First-principles data

Q: What does r2SCAN give for Nd₃Ni₆Si₂ [No. 229]?
A: The mean atomic volume is 16.0 Å³ per atom.

Q: What does r2SCAN give for MoTc₂ [No. 139] (NM calculation)?
A: The mean atomic volume is 14.8 Å³ per atom.

Q: What does r2SCAN+U give for SrMgV(PO4)2 [P-1]?
A: The mean atomic volume is 12.1 Å³ per atom.

Q: What does r2SCAN+rVV10 give for BiInS₃ [No. 11]?
A: The mean atomic volume is 24.8 Å³ per atom.